First-principles data

## F$_{8}$NiTi (#113)
r2SCAN+rVV10 results
net magnetic moment: 0.00 μB/formula unit

## Ag$_{2}$EuSi$_{2}$ (#139)
PBEsol+U+SOC results
remark: other calculations of this phase find no net moment
total spin moment per formula unit: 6.94 μB

## gamma2-Mn5Al8 (R3m)
r2SCAN results
net moment: 3.6 μB/formula unit

## UCu2Si2 (I4/mmm)
optB88-vdW results
remark: other calculations of this phase find no net moment
total magnetic moment: 2.42 μB per formula unit

## Ce$_{2}$N$_{3}$Sr (#164)
r2SCAN results
remark: the magnetic order is undecided
total spin moment: 0.97 μB/formula unit

## CrF$_{4}$Zn (#143)
r2SCAN+U results
remark: the magnetic order is undecided
magnetic moment: 1.03 μB per formula unit

## Al2W3N6 (P63/mcm)
r2SCAN results
total spin moment per formula unit: 0.00 μB

## CaCu$_{2}$F$_{6}$ (#12)
r2SCAN results
magnetic moment: 0.00 μB per formula unit

## BiSc3S6 (C2/c)
r2SCAN+rVV10 results
total spin moment: 0.00 μB/formula unit

## Al$_{4}$GeO$_{8}$ (#115)
r2SCAN results
magnetic moment: 0.00 μB/formula unit

## CrKO$_{6}$Sn$_{2}$ (#10)
r2SCAN+U results
remark: the magnetic order is undecided
magnetic moment per formula unit: 0.00 μB

## Ga$_{3}$LaPd$_{2}$ (#191)
r2SCAN results
total spin moment: 0.00 μB/formula unit

## C15 GdFe2 (Fd-3m)
RPBE results
magnetic moment: 3.38 μB/formula unit

## Be$_{2}$Rh$_{2}$U (#129)
r2SCAN results
magnetic moment per formula unit: 0.00 μB

## Cu$_{2}$Hg$_{2}$O$_{5}$ (#84)
r2SCAN+rVV10 results
remark: the magnetic order is undecided
magnetic moment: 0.04 μB/formula unit

## CoGaZn$_{2}$ (#59)
r2SCAN results
total spin moment per formula unit: 0.00 μB

## Ni$_{5}$Pt$_{6}$V (#65)
r2SCAN results
total magnetic moment: 4.47 μB per formula unit

## Na2MoPdAs2 (P21/m)
r2SCAN results
total magnetic moment: 0.00 μB per formula unit

## FeGaO$_{6}$Sb$_{2}$ (#146)
PBEsol results
remark: another spin order may be lower
total magnetic moment: 5.0 μB/formula unit

## Al$_{3}$O$_{2}$Sc$_{9}$ (#164)
r2SCAN results
total magnetization per formula unit: 3.6 μ_B

## Be$_{2}$OsRe$_{3}$Zr$_{3}$ (#95)
r2SCAN results
magnetic moment: 0.00 μB/formula unit

## YBe2B13 (C2/m)
r2SCAN results
net moment: 0.00 μB/formula unit

## Na$_{4}$Ni$_{5}$O$_{10}$ (#2)
r2SCAN+U results
remark: the magnetic order is undecided
net magnetic moment: 0.00 μB/formula unit

## BMgO$_{5}$Ta (#15)
PBE results
total spin moment per formula unit: 0.00 μB

## NaSr2Cd2Bi4 (C2/m)
LDA results
total magnetic moment: 0.00 μB/formula unit

## IMg$_{8}$MoSb$_{15}$Sn$_{7}$ (#1)
r2SCAN+rVV10 results
total magnetic moment per formula unit: 0.00 μB

## AgTe$_{2}$Y (#113)
r2SCAN results
net magnetic moment: 0.00 μB/formula unit

## lead palladium oxide (#74)
r2SCAN results
total magnetization per formula unit: 0.00 μ_B

## K2Cd3SiP4 (P-3m1)
r2SCAN results
magnetic moment: 0.00 μB/formula unit

## Br$_{2}$Cl$_{4}$Cs$_{2}$Mo (#139)
r2SCAN+U+rVV10 results
total magnetic moment: 0.00 μB per formula unit

## BiMn$_{2}$O$_{6}$Y (#26)
r2SCAN results
total magnetic moment: 0.00 μB per formula unit

## FeLi$_{2}$NiO$_{4}$ (#10)
r2SCAN results
remark: the magnetic order is undecided
total magnetization per formula unit: 6.0 μ_B